compound & symmetry & system & method & remark & result \\
\hline
Na2SrGeS4 & Fmm2 & - & r2SCAN & - & ΔE$_f$ -1.35 eV atom⁻¹ \\
ZnNa$_2$Br$_4$ & #62 & T = 300 K & r2SCAN+rVV10 & - & κ$_L$ 0.74 W/mK; lattice thermal conductivity without isotope scattering 0.74 W/mK; lattice thermal conductivity κ$_L$ for 100 nm grains 0.63 W/mK; lattice contribution to the thermal diffusivity 0.53 mm²/s; isochoric heat capacity Cv 1.40 MJ/(m³ K); heat-capacity-weighted anharmonic linewidth (% of frequency) 6.1 \\
vanadium antimonate & #52 & - & r2SCAN & - & cell volume per atom 12.5 Å³/atom \\
IrSrP & #198 & - & r2SCAN & - & reflectance trough wavelength 650 nm; reflectance at the dip minimum 40 % \\
C$_7$H$_{13}$NO$_2$S$_2$ & #4 & - & r2SCAN+rVV10 shifted to the HSE06 gap & - & static index of refraction (electronic only) 1.72; electronic part of the relative permittivity (ε$_{el}$) 2.97; n(589 nm) 1.74; birefringence in the long-wavelength limit 0.079; Δn(589 nm) 0.083; V$_d$ 50 \\
Gd2PCl2 & P-3m1 & 155Gd Mössbauer spectrum & r2SCAN+rVV10 & - & Gd isomer shift relative to the SmPd$_3$ source 0.59 mm/s; nuclear quadrupole coupling constant of gadolinium 0.85 mm/s; V$_{zz}$ at the Gd nucleus 1.93 ×10²¹ V/m²; quadrupole asymmetry parameter for gadolinium 0.22 \\
lead iodide (0001) [4H polytype] with an orthorhombic perovskite barium titanate (010) overlayer & - & - & r2SCAN+rVV10 with HSE06 band edges & - & valence-band edge of BaTiO$_3$ above that of PbI$_2$ -0.380 eV; conduction-band edge of BaTiO$_3$ above that of PbI$_2$ 0.936 eV \\
Al$_2$CuAgO$_4$ & #187 & - & r2SCAN & signs depend on the cell's orientation & second-order nonlinear coefficient d$_{22}$ 2.02 pm/V \\
ZrGe$_2$SSe$_5$ & #8 & - & HSE06+D3 & - & computed energy band gap 0.77 eV \\
VZr$_4$N$_4$ & #87 & - & r2SCAN & - & ΔE$_f$ -1.64 eV atom⁻¹ \\
Al$_5$CrY & #123 & - & r2SCAN & - & bulk modulus K 81 GPa \\
Ag3UBr2F6 & C2/m & - & HSE06 & - & computed energy band gap 2.94 eV \\
Au$_3$SbS$_3$ & #161 & temperature: 300 & HSE06 & - & c-axis lattice thermal conductivity at 300 K from the Boltzmann transport equation with HSE06 1.54 W/mK \\
Ga$_2$Li$_2$SeS$_3$ & #5 & - & PBEsol & - & ΔE$_f$ -1.00 eV atom⁻¹ \\
LiCs2AsBr6 & Fm-3m, cubic & - & r2SCAN+rVV10 & - & shortest As–Br distance 2.65 Å; shortest Li–Br distance 2.73 Å; shortest Cs–Br distance 3.80 Å \\
Nd2Zn5Pb & Cmcm & - & r2SCAN & - & bulk modulus K 74 GPa \\
Sc$_3$O$_4$F & #12 & - & r2SCAN & - & bulk modulus K 138 GPa \\
Rb2NpSnSe4 & P2/m & - & r2SCAN+rVV10 & - & electron occupation of the 4p subshell per rubidium atom 6.0; Rb 4p-band center vs. VBM (occupied states) -11.40 eV; electron occupation of the 6d subshell per neptunium atom 2.2; electron occupation of the 5f subshell per neptunium atom 4.0; Np 5f-band center vs. VBM (occupied states) -1.31 eV; electron occupation of the 5s subshell per tin atom 1.9 \\
Al$_4$ZnSb$_4$S & #160 & lattice fixed to that of ZnAl$_4$As$_4$S & r2SCAN & - & computed energy band gap 0.41 eV \\
CoAlO3 & R-3 & - & r2SCAN+U shifted to the HSE06 gap & - & threshold energy for direct absorption of 1 per micrometer 4.48 eV; computed absorption onset relative to the band gap 0.01 eV; threshold energy for direct absorption of 10 per micrometer 4.63 eV; direct optical absorption coefficient α at λ = 589 nm 0.00 per μm; maximum theoretical PV efficiency for a 0.5-micrometer-thick absorber (direct absorption only) 0.0 % \\
ZnRh$_5$Sc$_2$B$_2$ & #127 & (110) surface, ScRh$_2$ termination above B & r2SCAN & - & electron work function 4.32 eV \\
PdPtAl2 & P21 & - & r2SCAN & - & volume-specific absorption cross-section σ$_{abs}$/V of a small sphere in H₂O (400–700 nm) 14 μm²/μm³; volume-specific absorption cross-section σ$_{abs}$/V of a small sphere in H₂O (700–1350 nm) 3.8 μm²/μm³ \\
BaCu2F8 & I-4 & - & r2SCAN & - & shortest Cu–F distance 1.73 Å; shortest Ba–F distance 2.59 Å \\
Sc$_2$MgO$_4$ & #227 & - & r2SCAN shifted to the HSE06 gap & - & static index of refraction (electronic only) 1.87; electronic part of the relative permittivity (ε$_{el}$) 3.50; n(589 nm) 1.90; V$_d$ 43; threshold energy for direct absorption of 1 per micrometer 5.97 eV; computed absorption onset relative to the band gap 0.24 eV \\